DFT results

r2SCAN+rVV10 shifted to the HSE06 gap run on phosphorus triiodide (P6_3) finished: n⊥c (λ = 589 nm) = 2.72, refractive index along the c axis at 589 nm = 2.36
r2SCAN+U shifted to the HSE06 gap run on Na2BaMn(PO4)2 (P-3m1) finished: n⊥c (λ = 589 nm) = 1.67, refractive index along the c axis at 589 nm = 1.69
r2SCAN shifted to the HSE06 gap run on La3AuSiS7 (P6_3) finished: n⊥c (λ = 589 nm) = 2.76, refractive index along the c axis at 589 nm = 2.70
r2SCAN+U shifted to the HSE06 gap run on Ca3Mn2O7 (I4/mmm) finished: n⊥c (λ = 589 nm) = 2.47, refractive index along the c axis at 589 nm = 2.46